compound	symmetry	theory	result
tetragonal Ba2Au3Zn4Ga	P-4m2	DFT (r2SCAN)	interband ε2 (0.5 eV) 79; interband ε2 (0.75 eV) 45; interband ε2 (1 eV) 35; interband ε2 (1.25 eV) 31; interband ε2 (1.5 eV) 29; interband ε2 (2 eV) 17
orthorhombic NbAsO4	Pna2_1	r²SCAN shifted to the HSE06 gap	onset of direct absorption at 1 per μm 4.26 eV; calculated onset above band gap 0.09 eV; onset of direct absorption at 10 per μm 4.38 eV; direct absorption at 589 nm 0.00 per μm; efficiency of an ideal solar cell 0.5 μm thick by direct absorption 0.0 %
monoclinic CsRb3Bi2O5	Cm	DFT (r2SCAN)	energy above hull 32 meV/atom; cohesive energy 3.41 eV/atom; density 5.23 g/cm³; formation energy with spin-orbit coupling -1.384 eV/atom
trigonal SrRuTaO6	P312	r²SCAN + SOC	orbital moments (spins along c, O) 0.003 μB; orbital moments (spins along a, O) 0.003 μB